RhAuCuZn (F4̄3m) by PET-OMAD-S (machine-learned potential) -> cell volume 216.9 Å³, number of formula units Z 4, volume per atom 13.55 Å³
Ga₂Te₂S (Imm2) by r2SCAN+rVV10 -> cell volume (Z = 2) 283.1 Å³
GaAl₂N₂As (I4̄m2) by PET-OMat-S (machine-learned potential) -> cell volume (12 atoms) 173.4 Å³, volume per atom 14.45 Å³
Ti2Co3Rh3 (R-3m) by r2SCAN meta-GGA -> cell volume (hexagonal axes) 304.8 Å³, number of formula units Z 3
Cs₂LiCrBr₆ (P3̄m1) by CHGNet 0.3.0 (machine-learned potential) -> cell volume (10 atoms) 334.0 Å³, volume per atom 33.40 Å³
L12 Pt3Zn (Pm-3m) by r2SCAN meta-GGA -> cell volume 59.11 Å³, number of formula units Z 1, volume per atom 14.78 Å³
ordered Si₀.₅Ge₀.₁₂₅Sn₀.₃₇₅ (P4̄3m) by PET-OMat-S (machine-learned potential) -> cell volume (8 atoms) 211.1 Å³, volume per atom 26.39 Å³
La2YSb3O8I2 (I4mm) by DFT (PBEsol) -> cell volume (32 atoms) 576.3 Å³
Y₂ScInN₄ (Pmmm) by DFT (PBEsol) -> cell volume (8 atoms) 105.3 Å³
RbEuS₂ (R3̄m) by r2SCAN+rVV10 -> cell volume (hexagonal axes) 341.9 Å³, number of formula units Z 3
Ta₂CrMn₂V (C2/m) by PET-OMat-S (machine-learned potential) -> cell volume 165.8 Å³, number of atoms in the cell 12, volume per atom 13.82 Å³
Hf₂Nb₂In (I4/mmm) by HISS -> cell volume (10 atoms) 202.8 Å³, volume per atom 20.28 Å³
CrCl2 (Pnnm) by optB86b-vdW -> cell volume (6 atoms) 131.2 Å³
SrGa₂Si₂ (P3̄m1) by r2SCAN meta-GGA -> cell volume (5 atoms) 112.0 Å³, volume per atom 22.41 Å³
Ag₃F₂ (Immm) by r2SCAN meta-GGA -> cell volume (Z = 2) 143.1 Å³
Ag₆SnSb (P6̄m2) by r2SCAN-L -> cell volume (8 atoms) 156.7 Å³, volume per atom 19.58 Å³